Crystal; Space group; Case; Functional; Remark; Result
Ag3GeS4; I-42m, tetragonal; -; DFT-r2SCAN; -; "Ge–S nearest-neighbor distance 2.23 Å; Ag–S nearest-neighbor distance 2.51 Å"
NbCO4; P4_2/mnm, tetragonal; -; r2SCAN+rVV10; -; atomic volume 13 A^3/atom
C7H7LiO4; P2_1/c, monoclinic; S-for-O substitution, defect on 4e at 0.24, 0.05, 0.25, at the chemical potentials of the phases the host would decompose to; r2SCAN+rVV10 with HSE06 band edges; further charges may be stable; formation energy (charge 0, Fermi level at VBM) 0.36 eV
Zr8Co3Pd; C222; -; DFT-r2SCAN; -; magnetic moment 0.0 Bohr magnetons per atom